First-principles data

When SbSe2 (space group C2/m) is calculated with a learned potential, on a structure that the potential relaxed and DFT didn't, the V_MLIP (MLIP-relaxed geometry, not DFT-relaxed) is 25.60 Å³ per atom, the MLIP formation energy (MLIP-relaxed structure, no DFT relaxation) is -0.220 eV/atom and the machine-learned force field energy above the hull of competing phases (MLFF-optimised geometry, not optimised by DFT) is 17 meV per atom.